Simulation summary

At the DFT-r2SCAN level, Sr₃In₃Ga (C2/m, #12) shows a dNN(In–Ga) of 2.79 angstrom, a shortest In–In distance of 3.06 angstrom, a dNN(Sr–Ga) of 3.41 angstrom and a dNN(Sr–In) of 3.45 angstrom.
According to DFT-r2SCAN, MnFe (C2/m, #12) has a shortest Mn–Mn distance of 2.49 angstrom, a shortest Fe–Fe distance of 2.51 angstrom and a dNN(Mn–Fe) of 2.60 angstrom.
At the DFT-r2SCAN level, Nb₅Pt (Cmmm, #65) shows a shortest Nb–Nb distance of 2.77 angstrom and a dNN(Nb–Pt) of 2.82 angstrom.
According to DFT-r2SCAN, Zn₄P₆N₁₂S (I-43m, #217) has a dNN(P–N) of 1.63 angstrom, a dNN(Zn–N) of 2.02 angstrom and a dNN(Zn–S) of 2.35 angstrom.
According to r2SCAN+rVV10, Cd₂(C₄O₄)(OH)₂ (Pbca, #61) has a dNN(H–O) of 0.97 angstrom, a dNN(C–O) of 1.25 angstrom and a dNN(Cd–O) of 2.22 angstrom.
According to DFT-r2SCAN, Mg2TiPd3 (P4/mmm) has a dNN(Ti–Pd) of 2.68 angstrom and a dNN(Mg–Pd) of 2.74 angstrom.
At the DFT-r2SCAN level, BaAc2ZnO5 (I4/mcm) shows a dNN(Zn–O) of 1.96 angstrom, a dNN(Ac–O) of 2.43 angstrom and a dNN(Ba–O) of 2.92 angstrom.
According to DFT-r2SCAN, Sr₂Pt₄ZnGa₃ (P-4m2, #115) has a dNN(Pt–Ga) of 2.52 angstrom, a dNN(Pt–Zn) of 2.57 angstrom and a dNN(Sr–Pt) of 3.33 angstrom.